DFT results

crystal; symmetry; case; theory; result
LuxBi1−xVO4 (x = 0.5); I41/a; substitutionally disordered alloy; hybrid DFT (HSE06); theoretical band gap with spin-orbit coupling 3.40 eV
Ca2Ga0.714Al1.286O5; Ima2; substitutionally disordered alloy; hybrid DFT (HSE06); "theoretical band gap with spin-orbit coupling 4.83 eV; theoretical gap bowing 0.07 eV"
Sc6Ge2TeS3; C2/m; -; hybrid DFT (HSE06); theoretical band gap with spin-orbit coupling 0.00 eV
Fe2Pt8Al; C2/m; -; DFT (r2SCAN); theoretical band gap with spin-orbit coupling 0.00 eV